{"compound": "V₄Au₂C₃ (vanadium gold carbide)", "space_group": "C2/m", "method": "r2SCAN", "E_f [eV atom⁻¹]": -0.51}
{"compound": "beta-silicon nitride", "space_group": "P6₃/m", "system": "substitutional Bi impurity at the Si site", "method": "DD-RSH-CAM", "remark": "further charges may be stable", "transition level ε(+1/−1) measured from the VBM [eV]": 2.73, "transition level ε(+1/−1) measured down from the CBM [eV]": 4.19, "transition level ε(−1/−2) measured from the VBM [eV]": 5.55, "transition level ε(−1/−2) measured down from the CBM [eV]": 1.37, "transition level ε(−2/−3) measured from the VBM [eV]": 5.90, "transition level ε(−2/−3) measured down from the CBM [eV]": 1.02}